trigonal SnInNi4Ba2 in P-3m1, no. 164; r2SCAN; real part of the relative permittivity at 633 nm: 0.68; dielectric loss factor ε″ at 633 nm wavelength: 13
monoclinic Cu2Pt8Hf in C2/m, no. 12; r2SCAN; real part of the relative permittivity at 633 nm: -12; dielectric loss factor ε″ at 633 nm wavelength: 26
monoclinic AlGa2Cu8 in C2/m, no. 12; r2SCAN; real part of the relative permittivity at 633 nm: -11; dielectric loss factor ε″ at 633 nm wavelength: 9.9
orthorhombic AgPdMg3 in Cmcm, no. 63; r2SCAN; real part of the relative permittivity at 633 nm: -9.3; dielectric loss factor ε″ at 633 nm wavelength: 10
La2CoAu in R-3m; r2SCAN; real part of the relative permittivity at 633 nm: -7.0; dielectric loss factor ε″ at 633 nm wavelength: 24
BaCo2Ga9 in P6/mmm; r2SCAN; real part of the relative permittivity at 633 nm: -2.0; dielectric loss factor ε″ at 633 nm wavelength: 36
La2Au3Zn4In in P-4m2; r2SCAN; real part of the relative permittivity at 633 nm: -7.4; dielectric loss factor ε″ at 633 nm wavelength: 13
monoclinic Nb2Se in C2/m, no. 12; r2SCAN; real part of the relative permittivity at 633 nm: 2.4; dielectric loss factor ε″ at 633 nm wavelength: 22
tetragonal CuIr4Ti5 in P4/mmm, no. 123; r2SCAN; real part of the relative permittivity at 633 nm: 5.6; dielectric loss factor ε″ at 633 nm wavelength: 12
hexagonal Sn5Sb in P6/mmm, no. 191; r2SCAN; real part of the relative permittivity at 633 nm: -26; dielectric loss factor ε″ at 633 nm wavelength: 28
trigonal Zn2Au2ZrSc in P-3m1, no. 164; r2SCAN; real part of the relative permittivity at 633 nm: -1.2; dielectric loss factor ε″ at 633 nm wavelength: 18
tetragonal Sn2PtY in P4/nmm, no. 129; r2SCAN; real part of the relative permittivity at 633 nm: 3.9; dielectric loss factor ε″ at 633 nm wavelength: 19
trigonal LaSr2Te3 in P-3m1, no. 164; r²SCAN+rVV10; real part of the relative permittivity at 633 nm: 2.5; dielectric loss factor ε″ at 633 nm wavelength: 1.5
cubic Al12InMg16 in I-43m, no. 217; r2SCAN; real part of the relative permittivity at 633 nm: -41; dielectric loss factor ε″ at 633 nm wavelength: 25
cubic Pd2TiMg3 in Fd-3m, no. 227; r2SCAN; real part of the relative permittivity at 633 nm: -1.7; dielectric loss factor ε″ at 633 nm wavelength: 26
Zn5Al4 in I4/mmm; r2SCAN; real part of the relative permittivity at 633 nm: -16; dielectric loss factor ε″ at 633 nm wavelength: 26
cubic CdLu3N in Pm-3m, no. 221; r2SCAN; real part of the relative permittivity at 633 nm: 12; dielectric loss factor ε″ at 633 nm wavelength: 13
orthorhombic Al9Ga2La3 in Immm, no. 71; r2SCAN; real part of the relative permittivity at 633 nm: -7.2; dielectric loss factor ε″ at 633 nm wavelength: 29
cubic AlLa3 in Pm-3m, no. 221; r2SCAN; real part of the relative permittivity at 633 nm: -16; dielectric loss factor ε″ at 633 nm wavelength: 31
MgGa2Al in P4/mmm; r2SCAN; real part of the relative permittivity at 633 nm: -40; dielectric loss factor ε″ at 633 nm wavelength: 27
tetragonal Al5CoGd in P4/mmm, no. 123; r2SCAN; real part of the relative permittivity at 633 nm: 5.7; dielectric loss factor ε″ at 633 nm wavelength: 18
Sc2Ni3PtGa2 in P3m1; r2SCAN; real part of the relative permittivity at 633 nm: -4.3; dielectric loss factor ε″ at 633 nm wavelength: 15
Sc2PtGa3 in P3m1; r2SCAN; real part of the relative permittivity at 633 nm: 7.8; dielectric loss factor ε″ at 633 nm wavelength: 24
monoclinic RhMg3Ca in P21/m, no. 11; r2SCAN; real part of the relative permittivity at 633 nm: -11; dielectric loss factor ε″ at 633 nm wavelength: 10